Computed values

compound & space group & system & method & remark & result \\
\hline
LaAgSe & P4/nmm & - & MS0 & - & D(E) averaged from about 0.2 eV below to about 0.2 eV above EF 0.158 states/eV per atom \\
ZrNbSi & Ima2 & - & DFT (r2SCAN) & - & D(E) averaged from about 0.2 eV below to about 0.2 eV above EF 0.568 states/eV per atom; ħω_p (directional average) 3.815 eV; (ρλ)_avg over directions 14.46 10⁻¹⁶ Ω m² \\
Zr2VFe3 & R-3m & P = 16 GPa & MS-PBEl & doubtful & D(E) averaged from about 0.2 eV below to about 0.2 eV above EF 0.692 states/eV per atom; spin polarization near EF -10.20 %; highest spin magnetic moment among all atomic sites 0.875 μB \\
W2RuNi & Pmm2 & - & DFT (r2SCAN) & - & D(E) averaged from about 0.2 eV below to about 0.2 eV above EF 0.873 states/eV per atom; mean Fermi speed 3.631 10⁵ m/s \\